Calculated properties

Mg-Al compound Mg7Al (space group I4/mmm), neutral magnesium vacancy (next to 12 Mg), 40-atom cell by DFT (PBEsol) → DOS near EF (about ±0.4 eV) 0.456 states/eV per atom
Rb2NaVS4 (rubidium sodium vanadium sulfide) (space group Fddd) by r²SCAN+rVV10 → atomic volume 29.8 Å^3/atom
Na4OsH6 (sodium osmium hydride) (space group R-3c) by r²SCAN shifted to the HSE06 gap → direct absorption edge (α = 1 μm⁻¹) 3.72 eV, computed absorption onset relative to the band gap 0.40 eV, direct absorption edge (α = 10 μm⁻¹) 3.99 eV, α_dir(589 nm) 0.00 per μm, photovoltaic efficiency limit of a 0.5 μm film from direct optical transitions 0.6 %
Nb4FeGe3 (niobium iron germanide) (space group I4/mcm) by r2SCAN meta-GGA → d(log moment)/d(log volume) 0.83, bulk modulus of elasticity 181 GPa
W-Rh compound W3Rh (space group Fm-3m) by HISS → atomic volume 15.3 Å^3/atom
Ni-Pt-In compound NiPt2In4 (space group R-3m) by r2SCAN meta-GGA → colour parameter L* 83, a* value 0.00, colour coordinate b* 6, CIELAB chroma C* 6
La2PdPt6B (lanthanum palladium platinum boride) (space group R-3m) by r2SCAN meta-GGA → per-atom electron population of the occupied La(5d) states 2.0, La 5d-band center vs. EF (occupied states) -3.07 eV, per-atom electron population of the occupied La(4f) states 0.2, La 4f-band center vs. EF (occupied states) -2.40 eV, per-atom electron population of the occupied Pd(4d) states 9.2, Pd 4d-band center vs. EF (occupied states) -2.86 eV
non-crystalline W25O75 (at.%), niobium atom occupying a tungsten site by HSE06 hybrid DFT (remark: this method missed its lab check; a learned potential made the glass; only 2 of 6 sites gave a value) → σ[ε_vert(-1→0) − E_VBM] over sites 0.02 eV